DFT results

| Compound | Symmetry | Case | Theory | Remark | Result |
|---|---|---|---|---|---|
| arsenene on SnS2 | - | - | r²SCAN+rVV10 with HSE06 band edges | this method failed a lab check: barrier for holes | valence band offset (bottom layer relative to the top layer) -1.707 eV |
| Y2SrBaO5 | P-1, #2 | (001) biaxial strain, ε = -1.5% | GGA-PBEsol | - | average volume per atom 16 A^3/atom |
| YHfPt4Si2 | Amm2 | - | r²SCAN | - | average volume per atom 17 A^3/atom |
| Nb6Ti7Li2O30 | P3, #143 | -4.5% axial strain in the [1-100] direction | GGA-PBEsol | doubtful: the cell isn't fully relaxed | average volume per atom 11 A^3/atom |
| CoTaP | Pnma, #62 | - | r²SCAN | - | TMF 414 K; Weiss temperature 414 K |
| ReSrBa2O6 | R-3, #148 | - | r²SCAN | - | effective mass of electrons 2.70 mₑ |
| CaZn2Al2 | P4/nmm | - | PET-OMat-S (machine-learned potential) | - | lowest optical phonon frequency at Γ (imaginary shown as negative) 66.17 cm-1 |
| LiBa3RhO6 | C2/c | - | r²SCAN | - | average volume per atom 15 A^3/atom |
| LiSeAsS | Pm, #6 | - | LDA | - | bulk modulus B 42 GPa |
| InGaZnO4 | P2/m | N on O's site next to W on In's site, an ordered alloy | r²SCAN | - | binding energy (energy released on pairing) for N_O^× + W_In^•• -> (N_O-W_In)^•• 1.69 eV; binding energy (energy released on pairing) for N_O′ + W_In^•• -> (N_O-W_In)^• 1.33 eV |
| WTaZnN3 | R3m, #160 | - | r²SCAN+rVV10 | - | E_f -0.8 eV per atom |
| PaAc2Cs2Se6 | C2/m, #12 | - | r²SCAN+rVV10 shifted to the HSE06 gap | - | refractive index at 589 nm normal to the ab plane 2.06; refractive index n along [100] at λ = 589 nm 2.22; refractive index along the b axis at 589 nm 2.22 |
| Pd3NaSi2 | Imm2, #44 | positive charge carriers (holes) | HSE06+SOC | - | thermopower at 900 K for a doping level of 1e+18 cm⁻³ -16 μV/K; thermopower at 900 K for a doping level of 1e+19 cm⁻³ -16 μV/K; thermopower at 900 K for a doping level of 1e+20 cm⁻³ -16 μV/K; thermopower at 900 K for a doping level of 1e+21 cm⁻³ -15 μV/K |
| CaLuO4B | Pnma, #62 | at T = 600 K | r²SCAN | - | phonon thermal conductivity 1.7 W m-1 K-1; isotopically pure lattice thermal conductivity 1.7 W m-1 K-1; lattice thermal conductivity κL for 100 nm grains 1.4 W m-1 K-1; thermal diffusivity of the lattice 0.56 mm²/s; CV 2.96 MJ/(m³ K); heat-capacity-weighted relative anharmonic linewidth (% of phonon frequency) 7.2 |
| P63/mmc GaS(0001) on Fm-3m PbSe(100) | - | - | r²SCAN+rVV10 | - | separation work 0.30 J/m2; smallest cross-interface atomic separation 3.58 Å; interface dipole -0.07 eV |
| Zn2HgMgTe4 | I-42m, #121 | - | r²SCAN | - | directionally averaged hole effective mass (harmonic mean) 0.254 mₑ |
| Ga3NiV12 | Pmmm, #47 | - | r²SCAN | - | E_f -0.2 eV per atom |
| UCa2Rb3Te6 | C2/m, #12 | - | r²SCAN+rVV10 shifted to the HSE06 gap | - | n∞ 2.49; optical dielectric constant 6.22; n at 589 nm 2.46; long-wavelength refractive-index anisotropy 0.159; optical anisotropy Δn (589 nm) 0.322; E_onset (direct absorption, α = 1/μm) 1.64 eV |
| Ruddlesden–Popper Sn2Ba3O7 | - | Sb replacing Sn (SbSn) | r²SCAN with HSE06 band edges | further charges may be stable | donor level (+1/0) above Ev 3.52 eV; donor level (+1/0) below Ec 0.02 eV |
| Al6N2P3As | P3m1, #156 | - | GGA-PBEsol | - | lowest optical phonon frequency at Γ (imaginary shown as negative) 47.69 cm-1 |
| Al2SrAs2O7 | R32, #155 | - | r²SCAN | - | average volume per atom 15 A^3/atom |
| V2MgO2F6 | P1, #1 | - | r²SCAN+U | - | elastic constant C45 -0.5 GPa; elastic constant C46 0.9 GPa; elastic constant C56 -2.5 GPa |
| CrLiRb2H6 | P-3m1, #164 | - | WC | - | average volume per atom 15 A^3/atom |
| RhCoZrHf | F-43m, #216 | - | r²SCAN | - | bulk modulus B 160 GPa |
| BiSb3Se6 | P21/m, #11 | - | r²SCAN+rVV10 | - | bulk modulus B 30 GPa |
| MnSe | I-4m2, #119 | - | LDA | - | max. atomic spin moment ms 4.531 μ_B |
| m-HfO2 | - | O–H complex (O_i–H_i) | PBE0 | - | transition level (+1/-1) above Ev 2.43 eV; transition level (-1/-3) above Ev 5.04 eV |
| HfCu2Rb2Te4 | C2/m, #12 | (010) facet, 8.3-Å-thick slab | HSE | doubtful: it includes the strain energy of another functional's geometry | surface energy γ 0.3 J/m2 |
| C6H4Ag2N4 | P21/c, #14 | - | r²SCAN+rVV10 | - | elastic constant C44 12.3 GPa; elastic constant C55 39.9 GPa; elastic constant C66 38.2 GPa; elastic constant C15 106 GPa; elastic constant C25 15.0 GPa; elastic constant C35 13.5 GPa |
| Y2Co(SO4)2(TeO3)2 | P-1 | - | r²SCAN+U | - | size of the spin moment per cobalt atom with spin-orbit interaction included 2.61 μ_B; total spin moment (SOC included) 3.00 μB per formula unit |
| Rb4H2O2BrCl | Pm, #6 | - | HSE06+BSE | - | lowest direct exciton binding energy 1.109 eV; lowest dipole-allowed exciton energy 3.976 eV; RI at 589 nm (incl. excitons) 1.707 |
| Ti2Ni2Ga | P42/mnm | (101) surface | the study of adsorption in HSE06+D4 (starting from r²SCAN's structures) | - | HSE06+D4 adsorption energy of oxygen -1.83 eV; HSE06+D4 adsorption energy of nitrogen -2.00 eV; nitrogen adsorption energy minus oxygen adsorption energy using HSE06 with the D4 dispersion correction -0.18 eV |